{"compound": "Ga₅CoO₉", "space_group": "C2/m", "system": "(100) surface plane", "method": "the study of adsorption in HSE06 (starting from r2SCAN's structures)", "adsorption energy of H2O by HSE06 [eV]": -0.95, "adsorption energy of NH3 by HSE06 [eV]": -1.42, "adsorption energy of H2O less that of NH3 by HSE06 [eV]": 0.48}